Simulation summary

Within HSE06 + SOC, holes in the valence band of Zn₂Ta₂O₇ [C2/m, #12] is found to have a Seebeck coefficient (1e+18 cm⁻³ doping, 900 K) of 832 μV/K, a Seebeck coefficient (1e+19 cm⁻³ doping, 900 K) of 634 μV/K, a Seebeck coefficient (1e+20 cm⁻³ doping, 900 K) of 435 μV/K and a Seebeck coefficient (1e+21 cm⁻³ doping, 900 K) of 239 μV/K. Within HSE06, As on Si's site in orthorhombic SiSe2 [Ibam] is found to have a zero-phonon transition energy for hole capture by the q = -1 defect of 1.55 eV, a reorganization energy for hole capture by the q = -1 defect of 0.45 eV, a mean phonon energy ħω for hole capture at q = -1 of 24 meV, a classical activation energy for non-radiative capture of a hole by the defect with charge -1 of 0.68 eV, a luminescence peak if a centre of charge -1 captures a hole radiatively of 1.10 eV and an emission bandwidth at room temperature for hole capture by a center of charge -1 of 0.37 eV. Within r2SCAN+U, NaMn(CO₃)(PO₄) [P2₁, #4] is found to have a mean atomic volume of 12.8 Å³/atom. AuZnGe [F-43m] was studied in r2SCAN, where its absorption cross section per unit volume of a small sphere in water from 400 to 700 nm equals 12 μm²/μm³ and its absorption cross section per unit volume of a small sphere in water from 700 to 1350 nm equals 6.3 μm²/μm³. Pt(111) in contact with WO₃(1̄01) was studied in r2SCAN+rVV10 (remark: this method failed a lab check: a work of adhesion's change between two substrates), where its ideal work of separation equals 0.43 J/m², its effective work of adhesion min(W_sep, 2γ_metal) equals 0.43 J/m² and its contact angle equals 143 °. Within r2SCAN, La₁₂In₃Al [P4/mmm, #123] is found to have a product of resistivity and electron mean free path along the least favourable axis of 17.7 ×10⁻¹⁶ Ω m² and a charge-current spin polarization Pj of -3 %. Within r2SCAN+rVV10, Tl2Cd3Te4 [P-3m1] is found to have a compression modulus of 29 GPa. Within r2SCAN, Au₅In₂ [C2/c, #15] is found to have a Fermi-level density of states g(EF) in the presence of SOC of 0.28 per eV per atom. Na2UNpO6 [P21/c] was studied in r2SCAN+U, where its electron occupation of the 6d subshell per uranium atom equals 1.6, its occupied U 6d band center relative to the valence band maximum equals -3.95 eV, its electron occupation of the 5f subshell per uranium atom equals 2.6, its occupied U 5f band center relative to the valence band maximum equals -1.53 eV, its electron occupation of the 6d subshell per neptunium atom equals 1.6 and its occupied Np 6d band center relative to the valence band maximum equals -3.94 eV. Within r2SCAN, La₂InRhO₆ [P2₁/c, #14] is found to have a largest ωLO among the polar modes of 627 cm⁻¹. RhIr₃Si₄ [Pm, #6] was studied in r2SCAN, where its net magnetic moment μ equals 0.01 μB/atom. Cs2NaCdF6 [Fm-3m] was studied in r2SCAN, where its μ_Cd equals 0.19 μ_B and its μ_F equals 0.14 μ_B. Within r2SCAN + SOC, electrons in the conduction band of Ba₂YAg₅S₆ [C2/m, #12] is found to have a Seebeck coefficient (1e+18 cm⁻³ doping, 900 K) of -596 μV/K, a Seebeck coefficient (1e+19 cm⁻³ doping, 900 K) of -398 μV/K, a Seebeck coefficient (1e+20 cm⁻³ doping, 900 K) of -210 μV/K and a Seebeck coefficient (1e+21 cm⁻³ doping, 900 K) of -58 μV/K. Within r2SCAN, PrZn₂PN₄ [I4̄2m, #121] is found to have a m* of holes parallel to the (001) plane of 0.90 m_0 and a c-axis hole effective mass of 0.83 m_0. Within r2SCAN + SOC, BaCo₄B₄ [P4₂/n, #86] is found to have a mL(Co) with spins along the a direction of 0.013 μ_B. Within r2SCAN+rVV10, RbAg₂IBr₂ [P2₁/m, #11] is found to have an electron occupation of the 4p subshell per rubidium atom of 6.0, an occupied Rb 4p band center relative to the valence band maximum of -9.80 eV, an electron occupation of the 4d subshell per silver atom of 9.9, an occupied Ag 4d band center relative to the valence band maximum of -2.81 eV, an electron occupation of the 5p subshell per iodine atom of 5.4 and an occupied I 5p band center relative to the valence band maximum of -2.04 eV. Eu2VMoO6 [P-1] was studied in HSE06, where its magnitude of the largest Eu magnetic moment within atomic spheres equals 6.37 μ_B, its magnitude of the largest V magnetic moment within atomic spheres equals 1.43 μ_B and its magnitude of the largest Mo magnetic moment within atomic spheres equals 1.01 μ_B. Within r2SCAN, chi-Fe₅C₂ is found to have an unscreened plasma frequency of 2.93 eV, an RMS Fermi velocity of 2.64 ×10⁵ m/s, a bulk resistivity × electron mean free path of 17.1 ×10⁻¹⁶ Ω m², a plasma frequency along the direction where it is lowest of 2.75 eV, a maximum plasma energy ħω_p of 3.11 eV and a figure of merit ρλ along the optimal transport axis of 15.5 ×10⁻¹⁶ Ω m². Within r2SCAN+U, MnVO4 [Pc] is found to have an electron effective mass along b of 1.1 m_0, a me* at 6° from [101] of 1.5 m_0 and a me* at 3° from [101̄] of 5.2 m_0. Hf₃Si₂ on top of Si(111), with segregated Ag was studied in r2SCAN with HSE06 band edges (remark: this method failed its lab check), where its n-type Schottky barrier height equals 0.48 eV and its p-type Schottky barrier height equals 0.64 eV. Within r2SCAN, Ti₂Cu₄GaAl [P4/mmm, #123] is found to have a shear modulus μ of 59.7 GPa, a Young's modulus of elasticity of 158 GPa, a negative ratio of transverse to axial strain of 0.32, a ρ of 6.96 g/cc, a bulk modulus of elasticity of 150 GPa and an A^U of 3.0. Within r2SCAN, Ho₂Ni₂Pb [Cmmm, #65] is found to have a Vzz(Ni) of 6.48 ×10²¹ V/m², an asymmetry parameter of the electric field gradient at Ni of 0.07, a magnitude of the Ni quadrupole coupling constant of 25.4 MHz, a highest-frequency Ni NQR line of 12.7 MHz, a Vzz(Pb) of -24.6 ×10²¹ V/m² and an asymmetry parameter of the electric field gradient at Pb of 0.66. Within HSE06 + SOC, electrons in the conduction band of Sn₃GeO₅ [P2₁, #4] is found to have a Seebeck coefficient (1e+18 cm⁻³ doping, 300 K) of -521 μV/K, a Seebeck coefficient (1e+19 cm⁻³ doping, 300 K) of -326 μV/K, a Seebeck coefficient (1e+20 cm⁻³ doping, 300 K) of -150 μV/K and a Seebeck coefficient (1e+21 cm⁻³ doping, 300 K) of -49 μV/K. GaN with an a-Tb₀.₈Mg₀.₂O₁.₄ overlayer was studied in r2SCAN with hybrid band edges (remark: a learned potential made the glass; this method failed a lab check: barrier for electrons; 4f levels left out), where its ΔEc (Tb₀.₈Mg₀.₂O₁.₄ minus GaN) equals 1.151 eV. Within r2SCAN, Sc₂TiPt₂In₃ [Amm2, #38] is found to have a C11 of 146 GPa, a C12 of 82.9 GPa, a C13 of 72.4 GPa, a C22 of 184 GPa, a C23 of 88.3 GPa and a C33 of 203 GPa. HfNbAl [Imma, #74] was studied in r2SCAN, where its unscreened plasma frequency equals 3.81 eV, its RMS Fermi velocity equals 3.35 ×10⁵ m/s, its bulk resistivity × electron mean free path equals 12.4 ×10⁻¹⁶ Ω m², its plasma frequency along the direction where it is lowest equals 3.65 eV, its maximum plasma energy ħω_p equals 4.10 eV and its figure of merit ρλ along the optimal transport axis equals 11.4 ×10⁻¹⁶ Ω m². ZnFe3S4 [P-43m] was studied in PBEsol (remark: not the ground state; doubtful), where its ρ equals 5.061 g/cc, its avg. NN distance rNN equals 2.214 angstrom, its a equals 4.912 angstrom and its mean Fe-site bond distance (CN = 6) equals 2.285 angstrom. Cr₃Al [Pm3̄n, #223] was studied in r2SCAN (remark: The state that began with all its spins parallel has lost its moments, and lies 157 meV per spin above this order in r2SCAN, which is far less than parallel spins do in the model. So its spins don't follow the model, and none of these values can be relied on), where its critical temperature for antiferromagnetic order equals 880 K, its magnetic transition temperature from mean-field theory (MFT) equals 2050 K, its Curie–Weiss temperature equals -3650 K, its magnon bandwidth equals 539 meV and its spin-wave velocity along the fastest direction equals 130 km/s. Within r2SCAN+rVV10, a Cr₂AlC(0001)/La₄Ti₃O₁₂(0001) junction (remark: this method failed a lab check: work of separation) is found to have an ideal work of separation of 2.21 J/m². Within r2SCAN+rVV10, PtIrSe₄ [P2/m, #10] is found to have a C46 of -9.7 GPa. amorphous Si72Mg28 oxynitride with 40% N was studied in r2SCAN+rVV10 (remark: a learned potential made the glass), where its harmonic lattice specific heat CV at 100 K equals 0.233 J/(g K), its harmonic lattice specific heat CV at 150 K equals 0.397 J/(g K), its harmonic lattice specific heat CV at 200 K equals 0.539 J/(g K), its harmonic lattice specific heat CV at 250 K equals 0.657 J/(g K), its harmonic lattice specific heat CV at room temperature equals 0.755 J/(g K) and its harmonic lattice specific heat CV at 400 K equals 0.899 J/(g K). NiSbAs [P213] was studied in r2SCAN, where its calculated band gap Eg equals 0.00 eV.